Simulation summary

hybrid DFT (HSE06) run on SrBi2S6 in P-31m finished: calculated smallest direct gap = 0.892 eV
RS-DDH run on Ca2SnO4 in Pbam finished: calculated smallest direct gap = 5.485 eV [observed: band gap = 5.05 eV]